First-principles data

Task: estimate the r2SCAN result for S in place of Si at the interface of NiSi2(111) on Si(111), type B (0.49×10¹⁴ per cm²) (remark: an idealized interface; this method failed its lab check).
Answer: impurity energy at the interface relative to the Si interior -1.26 eV, bulk-to-interface segregation energy ΔE_seg (NiSi2 bulk reference) -1.22 eV and change in n-type Schottky barrier height (doped − undoped) -0.08 eV

Task: estimate the r2SCAN result for Ga in place of Ge at the interface of GeO2 on Ge(001) (0.78×10¹⁴ per cm²) (remark: an idealized interface; this method failed its lab check).
Answer: impurity energy at the interface relative to the Ge interior -0.16 eV

Q: What does r2SCAN give for Ni substituting for Pt at the PtSi(110)/Si(111) interface (1.3×10¹⁴ per cm²) (remark: an idealized interface; this method failed its lab check)?
A: The bulk-to-interface segregation energy ΔE_seg (PtSi bulk reference) is 0.15 eV and the change in n-type Schottky barrier height (doped − undoped) is 0.01 eV.

Q: What does HSE06 give for S substituting for Si at the C54-TiSi2(010)/Si(001) interface (1.35×10¹⁴ per cm²) (remark: the contact is strongly strained; an idealized interface; the same calculation in r2SCAN failed its lab check)?
A: The impurity energy at the interface relative to the Si interior is -2.77 eV, the dopant energy at the interface minus that in bulk C54-TiSi2 is -0.90 eV and the impurity energy in bulk C54 TiSi2 referenced to bulk Si is -1.88 eV.